Q: What does r2SCAN+rVV10 give for Ba5Te4S in Immm?
A: The mean Bader basin volume (Ba) is 29.5 Å³, the mean Bader basin volume (Te) is 55.0 Å³ and the mean Bader basin volume (S) is 42.6 Å³.

Q: What does r2SCAN give for cubic Na₂LiCrH₆ in Fm3̄m?
A: The mean Bader basin volume (Na) is 9.0 Å³, the mean Bader basin volume (Li) is 3.5 Å³, the mean Bader basin volume (Cr) is 11.1 Å³ and the mean Bader basin volume (H) is 10.8 Å³.

Q: What does r2SCAN+rVV10 give for monoclinic C₁₂H₃₂N₂O₉ in C2?
A: The mean Bader basin volume (C) is 7.7 Å³, the mean Bader basin volume (H) is 5.0 Å³, the mean Bader basin volume (O) is 15.9 Å³ and the mean Bader basin volume (N) is 11.7 Å³.

Task: estimate the r2SCAN+U result for monoclinic Ti₂Si₂O₇ in C2/m.
Answer: mean Bader basin volume (Ti) 8.8 Å³, mean Bader basin volume (Si) 2.7 Å³ and mean Bader basin volume (O) 14.1 Å³

Q: What does r2SCAN give for tetragonal AuAlSn in P4/nmm?
A: The mean Bader basin volume (Au) is 29.2 Å³, the mean Bader basin volume (Al) is 7.7 Å³ and the mean Bader basin volume (Sn) is 23.3 Å³.

Q: What does r2SCAN give for orthorhombic Y₃IrPd₂ in Cmmm?
A: The mean Bader basin volume (Y) is 14.9 Å³, the mean Bader basin volume (Ir) is 28.7 Å³ and the mean Bader basin volume (Pd) is 26.0 Å³.

Q: What does r2SCAN+U give for VMoO2 in Pc?
A: The mean Bader basin volume (V) is 8.0 Å³, the mean Bader basin volume (Mo) is 19.3 Å³ and the mean Bader basin volume (O) is 11.5 Å³.

Task: estimate the r2SCAN result for rhombohedral Na₂Au₃TlAs₂ in R3̄m.
Answer: mean Bader basin volume (Na) 10.1 Å³, mean Bader basin volume (Au) 25.6 Å³, mean Bader basin volume (Tl) 32.1 Å³ and mean Bader basin volume (As) 29.9 Å³